DFT results

Compound; Space group; Theory; Result
MoCoNiSi6; I4mm; PBE; "unit cell volume 251.3 Å³; number of formula units Z 2"
CuGa2RhS5; Cm; r2SCAN+rVV10; unit cell volume (Z = 8) 1364 Å³
La2CuNiO5; C2/m; r2SCAN+U; "unit cell volume 468.0 Å³; number of atoms in the cell 36"
AgAlSe2; R-3m; r2SCAN; "unit cell volume (hexagonal axes) 277.5 Å³; number of atoms in the cell 12; volume per atom 23.13 Å³"
CaSnS2; P4/mmm; vdW-DF-cx; unit cell volume (4 atoms) 95.21 Å³
monoclinic tetrathiafulvalene (C6H4S4); -; r2SCAN+D3(BJ); unit cell volume (28 atoms) 379.6 Å³
TiSiO4; Cmmm; vdW-DF3-opt1; "unit cell volume 109.6 Å³; number of formula units Z 2"
Hf2SnGeO8; Immm; revTPSS; unit cell volume (24 atoms) 282.3 Å³
chromium(II,III) fluoride; C2/c; PBEsol; "unit cell volume (Z = 4) 353.2 Å³; volume per atom 12.61 Å³"
HoSeF; Pnma; rev-vdW-DF2; "unit cell volume 253.1 Å³; number of formula units Z 4"
TiTaPt6; P4/mmm; r2SCAN; "unit cell volume 123.1 Å³; number of atoms in the cell 8"
beryllium diboride; F-43m; PBE; "unit cell volume 80.28 Å³; number of formula units Z 4"
CaTiCu2Ge; I-4m2; r2SCAN; "unit cell volume 175.3 Å³; number of atoms in the cell 10"
CoPt3O6; P21/m; r2SCAN; "unit cell volume 232.4 Å³; number of formula units Z 2"
La2NdTe3; P-62m; r2SCAN; unit cell volume (Z = 1) 205.0 Å³
fergusonite lutetium tantalate; C2/c; MACE-MPA-0 (machine-learned potential); "unit cell volume (24 atoms) 288.0 Å³; volume per atom 12.00 Å³"
NiS; Fm-3m; PBE; unit cell volume (8 atoms) 106.5 Å³
Cs2Hf2O5; C2/m; r2SCAN; unit cell volume (18 atoms) 365.8 Å³
Ir2Ni4In2BC; I4/mmm; LDA; "unit cell volume (20 atoms) 242.7 Å³; volume per atom 12.13 Å³"
PtAl2In2Ga; P-4m2; r2SCAN; "unit cell volume 122.3 Å³; number of atoms in the cell 6"
Zn2MoO4(TeO3); P21; r2SCAN0; unit cell volume (22 atoms) 308.4 Å³
WMo2Se2Te4; P-6m2; r2SCAN+rVV10; unit cell volume (Z = 1) 222.8 Å³
CdZnS2; R3m; Stillinger-Weber (force field); "unit cell volume (hexagonal axes) 265.9 Å³; number of formula units Z 3"
CuV3O8; P-1; r2SCAN; unit cell volume (12 atoms) 150.8 Å³